First-principles data

When TiTa2Se6 (space group P-31m, #162) is calculated with optB86b-vdW, the volume of the conventional unit cell is 195.8 Å³, the number of formula units Z is 1 and the volume per atom is 21.75 Å³.
We ran DFT-r2SCAN on VRu2Zn (space group P4/mmm, #123) and found that its volume of the conventional unit cell is 53.19 Å³ and its number of atoms in the cell is 4.
When ZnOs2O6 (space group P42/mnm) is calculated with DFT-r2SCAN, the volume of the conventional unit cell (Z = 2) is 194.9 Å³.
When Rh2RuTe6 (space group C2/m, #12) is calculated with r2SCAN+rVV10, the volume of the conventional unit cell is 424.8 Å³, the number of formula units Z is 2 and the volume per atom is 23.60 Å³.